MgBeSnPbP4 (space group Ama2)
functional: PET-OMAD-S+D3(BJ) (machine-learned potential)
bulk modulus: 65 GPa

Ti₇Ga₂ (space group P3̄m1)
functional: r²SCAN
resistivity times mean free path along worst axis: 24.4 ×10⁻¹⁶ Ω m²
spin polarisation of current: -37 %

Ca₇Sn₂GeN₂ (space group Cmmm)
functional: r²SCAN
wavelength (dip in reflectance): 700 nm
reflectance (dip in reflectance): 35 %

IrBi2 (space group P21/c)
functional: HSE06 + SOC
undoped conductivity over relaxation time (300 K): 0.35 ×10¹⁸ per Ω m s
undoped conductivity over relaxation time (600 K): 2.0 ×10¹⁸ per Ω m s
undoped conductivity over relaxation time (900 K): 5.3 ×10¹⁸ per Ω m s